Simulation summary

When Ba4Sn2F (I4/mmm) is calculated with r2SCAN, the E_hull is 83 meV/atom, the cohesion energy is 3.65 eV/atom, the DOS at E_F is 0.56 per eV per atom, the Sommerfeld parameter γ from the bare DOS at E_F is 9.24 mJ/(mol K²), the density is 4.95 g/cm3 and the formation enthalpy with spin-orbit coupling is -1.433 eV/atom.